Within HSE06 with spin–orbit coupling, holes in KHC3O2 in #14 (remark: The holes are so heavy that they may hop rather than move in bands, which the calculation assumes) is found to have a Seebeck coefficient α for a doping density of 1e+18/cm³ at 600 K of 820 μV K⁻¹, a Seebeck coefficient α for a doping density of 1e+19/cm³ at 600 K of 622 μV K⁻¹, a Seebeck coefficient α for a doping density of 1e+20/cm³ at 600 K of 423 μV K⁻¹ and a Seebeck coefficient α for a doping density of 1e+21/cm³ at 600 K of 219 μV K⁻¹.
Within r2SCAN with spin–orbit coupling, conduction-band electrons in Nd2O2Se (neodymium oxyselenide) in #164 is found to have a Seebeck coefficient α for a doping density of 1e+18/cm³ at 600 K of -583 μV K⁻¹, a Seebeck coefficient α for a doping density of 1e+19/cm³ at 600 K of -386 μV K⁻¹, a Seebeck coefficient α for a doping density of 1e+20/cm³ at 600 K of -198 μV K⁻¹ and a Seebeck coefficient α for a doping density of 1e+21/cm³ at 600 K of -63 μV K⁻¹.
Conduction-band electrons in MgC2 (magnesium acetylide) in #136 was studied in r2SCAN with spin–orbit coupling, where its Seebeck coefficient α for a doping density of 1e+18/cm³ at 600 K equals -497 μV K⁻¹, its Seebeck coefficient α for a doping density of 1e+19/cm³ at 600 K equals -301 μV K⁻¹ and its Seebeck coefficient α for a doping density of 1e+20/cm³ at 600 K equals -126 μV K⁻¹.
Electrons in corundum-type Mg4Ta2O9 in P-3c1 was studied in HSE06 with spin–orbit coupling, where its Seebeck coefficient α for a doping density of 1e+18/cm³ at 600 K equals -631 μV K⁻¹, its Seebeck coefficient α for a doping density of 1e+19/cm³ at 600 K equals -434 μV K⁻¹ and its Seebeck coefficient α for a doping density of 1e+20/cm³ at 600 K equals -242 μV K⁻¹.
Holes in In2AlAsSe3 in #8 was studied in HSE06 with spin–orbit coupling, where its Seebeck coefficient α for a doping density of 1e+18/cm³ at 600 K equals 644 μV K⁻¹, its Seebeck coefficient α for a doping density of 1e+19/cm³ at 600 K equals 446 μV K⁻¹, its Seebeck coefficient α for a doping density of 1e+20/cm³ at 600 K equals 249 μV K⁻¹ and its Seebeck coefficient α for a doping density of 1e+21/cm³ at 600 K equals 68 μV K⁻¹.
Holes in CaAgScF6 in P42nm was studied in HSE06 with spin–orbit coupling (remark: The holes are so heavy that they may hop rather than move in bands, which the calculation assumes), where its Seebeck coefficient α for a doping density of 1e+18/cm³ at 600 K equals 825 μV K⁻¹, its Seebeck coefficient α for a doping density of 1e+19/cm³ at 600 K equals 626 μV K⁻¹, its Seebeck coefficient α for a doping density of 1e+20/cm³ at 600 K equals 427 μV K⁻¹ and its Seebeck coefficient α for a doping density of 1e+21/cm³ at 600 K equals 224 μV K⁻¹.
Within r2SCAN with spin–orbit coupling, conduction-band electrons in YAg3Te3 in #148 (remark: The undoped crystal's own electrons and holes change the coefficient by 10 μV/K or more up to 10¹⁸ per cm³ at 900 K, and the second set's often at heavier doping and lower temperature too. Those values hang on the gap, and on giving electrons and holes the same relaxation time. r2SCAN usually makes a gap too narrow. HSE06 gives these bands a gap of 1.48 eV) is found to have a Seebeck coefficient α for a doping density of 1e+18/cm³ at 600 K of -663 μV K⁻¹, a Seebeck coefficient α for a doping density of 1e+19/cm³ at 600 K of -466 μV K⁻¹, a Seebeck coefficient α for a doping density of 1e+20/cm³ at 600 K of -282 μV K⁻¹ and a Seebeck coefficient α for a doping density of 1e+21/cm³ at 600 K of -120 μV K⁻¹.
Conduction-band electrons in Sr3(BO3)As in #194 was studied in HSE06 with spin–orbit coupling, where its Seebeck coefficient α for a doping density of 1e+18/cm³ at 600 K equals -427 μV K⁻¹, its Seebeck coefficient α for a doping density of 1e+19/cm³ at 600 K equals -238 μV K⁻¹, its Seebeck coefficient α for a doping density of 1e+20/cm³ at 600 K equals -111 μV K⁻¹ and its Seebeck coefficient α for a doping density of 1e+21/cm³ at 600 K equals -89 μV K⁻¹.
Holes in Ca(HSeO3)2·H2O in #2 was studied in HSE06 with spin–orbit coupling (remark: The holes are so heavy that they may hop rather than move in bands, which the calculation assumes), where its Seebeck coefficient α for a doping density of 1e+18/cm³ at 600 K equals 761 μV K⁻¹, its Seebeck coefficient α for a doping density of 1e+19/cm³ at 600 K equals 563 μV K⁻¹, its Seebeck coefficient α for a doping density of 1e+20/cm³ at 600 K equals 364 μV K⁻¹ and its Seebeck coefficient α for a doping density of 1e+21/cm³ at 600 K equals 157 μV K⁻¹.
Within HSE06 with spin–orbit coupling, holes in pseudowollastonite-type BaGeO3 in C2/c (remark: The holes are so heavy that they may hop rather than move in bands, which the calculation assumes) is found to have a Seebeck coefficient α for a doping density of 1e+18/cm³ at 600 K of 810 μV K⁻¹, a Seebeck coefficient α for a doping density of 1e+19/cm³ at 600 K of 612 μV K⁻¹, a Seebeck coefficient α for a doping density of 1e+20/cm³ at 600 K of 413 μV K⁻¹ and a Seebeck coefficient α for a doping density of 1e+21/cm³ at 600 K of 216 μV K⁻¹.
Within HSE06 with spin–orbit coupling, holes in In3AsSe3 in Cm is found to have a Seebeck coefficient α for a doping density of 1e+18/cm³ at 600 K of 645 μV K⁻¹, a Seebeck coefficient α for a doping density of 1e+19/cm³ at 600 K of 447 μV K⁻¹, a Seebeck coefficient α for a doping density of 1e+20/cm³ at 600 K of 249 μV K⁻¹ and a Seebeck coefficient α for a doping density of 1e+21/cm³ at 600 K of 57 μV K⁻¹.
Within r2SCAN with spin–orbit coupling, holes in AgPSe3F6 in #12 is found to have a Seebeck coefficient α for a doping density of 1e+18/cm³ at 600 K of 754 μV K⁻¹, a Seebeck coefficient α for a doping density of 1e+19/cm³ at 600 K of 556 μV K⁻¹, a Seebeck coefficient α for a doping density of 1e+20/cm³ at 600 K of 360 μV K⁻¹ and a Seebeck coefficient α for a doping density of 1e+21/cm³ at 600 K of 175 μV K⁻¹.